* B2Co5Ta3 (space group P4/mbm): r2SCAN (remark: may be too low, without LO-TO splitting) highest phonon frequency 626 cm-1
* Ge2Re (space group C2/m): r2SCAN elastic constant (C11) 400 GPa, elastic constant (C12) 106 GPa, elastic constant (C13) 93.6 GPa, elastic constant (C22) 220 GPa, elastic constant (C23) 127 GPa, elastic constant (C33) 301 GPa
* PtRuW2 (space group Amm2): r2SCAN density 18.36 g/cm³, mean distance to the nearest neighbour 2.713 Å, lattice constant a 4.518 Å, lattice constant b 5.470 Å, lattice constant c 9.719 Å, mean distance from the Ru site to its 12 nearest neighbours 2.769 Å
* CaTiTeO6 (space group P312): r2SCAN electron Frohlich coupling 2.66, electron polaron binding 193 meV, electron polaron mass 1.6 m_e, hole Frohlich coupling 6.60, mean longitudinal polar phonon 72 meV
* O12Rb3U4 (space group R-3m): r2SCAN+U nearest neighbours (U–O) 2.09 Å, nearest neighbours (Rb–O) 2.98 Å
* α-samarium (space group R-3m): r2SCAN (remark: 4f moments left out) log moment slope with log volume 2.23, hydrostatic bulk modulus 33.4 GPa [measured: bulk modulus = 37.8 GPa (rhombohedral, 300 K)]
* La4O12Zr3 (space group P1), interstitial Zr: r2SCAN with HSE06 band edges transition level above valence band (+1/0) 4.48 eV, transition level below conduction band (+1/0) 0.99 eV, transition level above valence band (0/-1) 4.62 eV, transition level below conduction band (0/-1) 0.85 eV, transition level above valence band (-1/-2) 4.80 eV, transition level below conduction band (-1/-2) 0.67 eV
* Ag2In2GeSe6 (space group Cc), on the r2SCAN+rVV10 structure: G0W0 from HSE06 calculated band gap 1.73 eV [measured: optical gap = 1.59 eV (single crystal, 200 K)]
* Ni3Pd3Se8 (space group R-3m): r2SCAN nearest neighbours (Ni–Se) 2.29 Å, nearest neighbours (Pd–Se) 2.52 Å
* Fe3Ir (space group P4/mmm), (001) biaxial strain, ε = +3.6%: r2SCAN calculated band gap 0.00 eV
* IrO16Ru7 (space group Immm): r2SCAN magnetisation 0.029 T, spin polarisation at Fermi level -6 %
* AlCTa3 (space group Cmcm): r2SCAN (remark: without LO-TO splitting) highest zone-center phonon 689 cm-1